{"formula": "GaB2P2Sb", "sg": "P3m1, No. 156", "case": "at 20 GPa", "xc": "r2SCAN meta-GGA", "remark": "without LO-TO splitting", "highest phonon wavenumber at q = 0 (without LO–TO splitting) [cm^-1]": 839}
{"formula": "Ti2VO4", "sg": "Fdd2", "xc": "r2SCAN+U and HSE06", "clamped-ion dielectric permittivity ε(∞)": 6.26, "vibrational part of the static dielectric constant": 9.90, "refractive index n": 2.50, "Δn": 0.103, "R (below Eg)": 0.184, "electronic part of the polarisability (αel) [Å³ per formula unit]": 11.3}